MnZn<sub>4</sub>O<sub>5</sub> (space group P3m1), 300 K / r²SCAN+U / frequency below which heat is carried in 100 nm grains (50%) 106 cm-1 / frequency below which heat is carried in 100 nm grains (90%) 195 cm-1
zinc disulfate (space group P-1), 300 K / r2SCAN meta-GGA / frequency below which heat is carried in 100 nm grains (50%) 54 cm-1
TiP<sub>2</sub>Se<sub>6</sub> (space group R3), 600 K / r²SCAN+rVV10 / frequency below which heat is carried in 100 nm grains (50%) 41 cm-1 / frequency below which heat is carried in 100 nm grains (90%) 103 cm-1
ilmenite-type sodium manganese trichloride, 300 K / r²SCAN+U / frequency below which heat is carried in 100 nm grains (50%) 48 cm-1 / frequency below which heat is carried in 100 nm grains (90%) 134 cm-1
LaAs<sub>2</sub>P (space group Pm), 300 K / r2SCAN meta-GGA / frequency below which heat is carried in 100 nm grains (50%) 72 cm-1 / frequency below which heat is carried in 100 nm grains (90%) 139 cm-1
ZrAg<sub>2</sub>TeO<sub>6</sub> (space group R-3), 600 K / r2SCAN meta-GGA / frequency below which heat is carried in 100 nm grains (50%) 120 cm-1 / frequency below which heat is carried in 100 nm grains (90%) 270 cm-1
AgGaGeSe4 (space group I-4), at 600 K / r²SCAN+rVV10 / frequency below which heat is carried in 100 nm grains (50%) 30 cm-1 / frequency below which heat is carried in 100 nm grains (90%) 75 cm-1
NASICON-type magnesium titanium phosphate, 300 K / r2SCAN meta-GGA / frequency below which heat is carried in 100 nm grains (50%) 77 cm-1 / frequency below which heat is carried in 100 nm grains (90%) 270 cm-1